DFT results

- YScPd<sub>14</sub> [P4/mmm]: r2SCAN Pd–Pd nearest-neighbor distance 2.77 angstrom, minimum Sc–Pd interatomic distance 2.81 angstrom, minimum Y–Pd interatomic distance 2.81 angstrom
- Mg7Au2In [I4/mmm]: r2SCAN minimum Mg–Au interatomic distance 2.71 angstrom, minimum Mg–In interatomic distance 3.11 angstrom, Mg–Mg nearest-neighbor distance 3.11 angstrom
- La<sub>3</sub>NpP<sub>2</sub>N<sub>8</sub> [P-3m1]: r2SCAN minimum P–N interatomic distance 1.59 angstrom, minimum La–N interatomic distance 2.21 angstrom, minimum Np–N interatomic distance 2.21 angstrom
- C9H8MgN2O6 [Cc]: r²SCAN+rVV10 minimum Mg–O interatomic distance 2.05 angstrom
- Ca<sub>8</sub>CdTl<sub>2</sub> [C2/m]: r2SCAN minimum Ca–Tl interatomic distance 3.17 angstrom, minimum Ca–Cd interatomic distance 3.30 angstrom
- Sr<sub>2</sub>MgZn<sub>3</sub>Ge<sub>4</sub> [P-4m2]: r2SCAN minimum Zn–Ge interatomic distance 2.48 angstrom, minimum Mg–Ge interatomic distance 2.67 angstrom, minimum Sr–Zn interatomic distance 3.33 angstrom
- CeBi2O4Te [No. 123]: r²SCAN+U minimum Bi–O interatomic distance 2.31 angstrom, minimum Ce–O interatomic distance 2.39 angstrom, minimum Bi–Te interatomic distance 3.45 angstrom
- AgGe13Si17P [Pm]: r2SCAN minimum Si–P interatomic distance 2.20 angstrom, minimum Ge–P interatomic distance 2.32 angstrom, Si–Si nearest-neighbor distance 2.34 angstrom, minimum Ge–Si interatomic distance 2.38 angstrom, minimum Ag–Si interatomic distance 2.40 angstrom
- Hg<sub>2</sub>NiTeO<sub>6</sub> [R-3]: r²SCAN+U minimum Te–O interatomic distance 1.94 angstrom, minimum Ni–O interatomic distance 2.10 angstrom, minimum Hg–O interatomic distance 2.23 angstrom
- Mo3Co3C [Fd-3m]: r2SCAN minimum Mo–C interatomic distance 2.11 angstrom, Co–Co nearest-neighbor distance 2.37 angstrom
- Hf<sub>3</sub>GaC<sub>2</sub> [P6<sub>3</sub>/mmc]: r2SCAN minimum Hf–C interatomic distance 2.23 angstrom, minimum Hf–Ga interatomic distance 2.94 angstrom
- Ca<sub>2</sub>PdSi<sub>3</sub> [P6/mmm]: r2SCAN Si–Si nearest-neighbor distance 2.35 angstrom, minimum Pd–Si interatomic distance 2.40 angstrom, minimum Ca–Si interatomic distance 3.16 angstrom, minimum Ca–Pd interatomic distance 3.18 angstrom
- CsPHSe<sub>3</sub> [C2/m]: r²SCAN+rVV10 minimum H–Se interatomic distance 1.77 angstrom, minimum P–Se interatomic distance 2.14 angstrom, minimum Cs–Se interatomic distance 3.73 angstrom
- TaVW<sub>6</sub> [Cmmm]: r2SCAN minimum V–W interatomic distance 2.72 angstrom, W–W nearest-neighbor distance 2.72 angstrom, minimum Ta–W interatomic distance 2.74 angstrom
- K<sub>2</sub>Pu(BO<sub>3</sub>)<sub>2</sub> [R-3m]: r2SCAN minimum B–O interatomic distance 1.38 angstrom, minimum Pu–O interatomic distance 2.23 angstrom, minimum K–O interatomic distance 2.87 angstrom
- MgGa<sub>6</sub>Al<sub>2</sub> [C2/c]: r2SCAN Ga–Ga nearest-neighbor distance 2.47 angstrom, minimum Ga–Al interatomic distance 2.56 angstrom, minimum Mg–Ga interatomic distance 3.00 angstrom
- BaAu2InS4 [I222]: r²SCAN+rVV10 minimum Au–S interatomic distance 2.37 angstrom, minimum In–S interatomic distance 2.47 angstrom, minimum Ba–S interatomic distance 3.22 angstrom
- CrCo<sub>2</sub>GaC [P4/mmm]: r2SCAN minimum Co–C interatomic distance 1.88 angstrom, minimum Cr–C interatomic distance 1.91 angstrom, minimum Cr–Ga interatomic distance 2.66 angstrom
- Tl<sub>2</sub>MgFeF<sub>6</sub> [Immm]: r²SCAN+U minimum Mg–F interatomic distance 2.01 angstrom, minimum Fe–F interatomic distance 2.09 angstrom, minimum Tl–F interatomic distance 2.88 angstrom
- FrHgF<sub>5</sub> [Imma]: r2SCAN minimum Hg–F interatomic distance 1.94 angstrom, minimum Fr–F interatomic distance 3.02 angstrom
- Li<sub>2</sub>MgCoCl<sub>6</sub> [R3]: r²SCAN+U minimum Co–Cl interatomic distance 2.43 angstrom, minimum Li–Cl interatomic distance 2.47 angstrom, minimum Mg–Cl interatomic distance 2.48 angstrom
- Ge5F12 [P21/c]: r²SCAN+rVV10 minimum Ge–F interatomic distance 1.76 angstrom
- Hf<sub>2</sub>SiAsTe<sub>2</sub> [P-4m2]: r²SCAN+rVV10 minimum Si–As interatomic distance 2.62 angstrom, minimum Hf–Si interatomic distance 2.76 angstrom, minimum Hf–Te interatomic distance 2.96 angstrom
- Y<sub>3</sub>AgSn<sub>3</sub> [C2/m]: r2SCAN minimum Ag–Sn interatomic distance 2.72 angstrom, Sn–Sn nearest-neighbor distance 2.93 angstrom, minimum Y–Sn interatomic distance 3.09 angstrom